First-principles data

Within r2SCAN, PaTcGe [Pnma] is found to have a unit cell volume (Z = 4) of 225.4 Å³. Zr10PdPt [C2/m] was studied in r2SCAN+SOC, where its unit cell volume equals 512.0 Å³ and its number of atoms in the cell equals 24. Within r2SCAN+rVV10, K3CeBi3S8 [R-3m] is found to have a unit cell volume (hexagonal axes, Z = 3) of 1281 Å³. Within r2SCAN-L, GaB3P4 [Amm2] is found to have a unit cell volume of 231.5 Å³, a number of atoms in the cell of 16 and a volume per atom of 14.47 Å³.